Computed values

1. AcZn₂PAsN₃ [Cm, No. 8]: DFT-r2SCAN volume 15.5 Å3/atom
2. Co₅PtCu [I4mm, No. 107]: PBEsol+DMFT max. long-lived d moment (PM state) 1.163 Bohr magnetons, largest instantaneous d-shell magnetic moment 1.707 Bohr magnetons, effective mass enhancement 2.727
3. Mn₂MoAl [Fm-3m, No. 225]: DFT-r2SCAN L* 76, CIELAB a* -3, yellowness (b*) -1, CIE 1976 a,b chroma 3
4. SrPd2Zn2 [I4/mmm]: DFT-r2SCAN unscreened intraband plasma energy 4.31 eV, minimum Drude plasma frequency over polarization directions 3.51 eV, energy of the lowest plasmon mode 10.43 eV, −Re(ε)/Im(ε) at a wavelength of 633 nm 1.0, solar absorptance of an opaque sample 32 %, T_vis of a 10 nm film 38 %
5. V₂Pt₉Au [P4/mmm, No. 123]: DFT-r2SCAN maximum spin moment within an atomic sphere 1.39 Bohr magnetons
6. La₂Pt₄ZnSb₃ [P-4m2, No. 115]: DFT-r2SCAN electron occupation of the 3d subshell per zinc atom 10, DOS-weighted average of E − EF over occupied Zn 3d states -7.38 eV, electron occupation of the 5s subshell per antimony atom 1.5, DOS-weighted average of E − EF over occupied Sb 5s states -10.47 eV, electron occupation of the 5p subshell per antimony atom 3.4, DOS-weighted average of E − EF over occupied Sb 5p states -4.17 eV
7. Cu2ZnAlSe4 [I-42m]: DFT-r2SCAN unscreened intraband plasma energy 2.56 eV, minimum Drude plasma frequency over polarization directions 2.25 eV, energy of the lowest plasmon mode 1.45 eV, width of the transparency window above the plasmon 0.41 eV, solar absorptance of an opaque sample 71 %, T_vis of a 10 nm film 91 %
8. Y₂Rh₃IrP₄ [P-4m2, No. 115]: DFT-r2SCAN formation energy -1.16 eV atom⁻¹
9. DyZn₃P₃ [P6₃/mmc, No. 194]: DFT-HSE06 (remark: 4f levels left out) calculated direct band gap 1.96 eV
10. SrAgGaF₆ [P-31c, No. 163]: DFT-r2SCAN (remark: has imaginary modes) ε∞ 2.34, index of refraction 1.53, birefringence Δn 0.040, below-bandgap Fresnel reflectance 0.044, electronic dipole polarizability 9.65 Å³ per formula unit, wavenumber of the highest-lying longitudinal polar phonon 540 1/cm
11. tetragonal CaMnO₃: r²SCAN+U me* (∥ ab) 0.70 m₀, electron effective mass along c 0.57 m₀
12. LaYO3 [Ibca], (110) surface: DFT-r2SCAN γ_surf 1.05 J m-2
13. LiN₃ [R-3m, No. 166]: MACE-MPA-0 (machine-learned potential) volume 12.2 Å3/atom
14. KMgF₃(100) [Pm-3m]/PbBi₂S₄(001) [Pnma]: r²SCAN+rVV10 ideal work of separation 0.361 J m-2, minimum interfacial distance 2.64 Å, interface dipole potential -0.416 eV
15. AuSn(10-11) [P6₃/mmc]/MgSe₂(100) [Pa-3]: r²SCAN+rVV10 minimum interfacial distance 2.54 Å, interface dipole potential 0.27 eV
16. Ba₃TiO₅ [I4/mcm, No. 140]: DFT-HSE06 calculated direct band gap 4.17 eV, calculated band gap including spin-orbit coupling 4.14 eV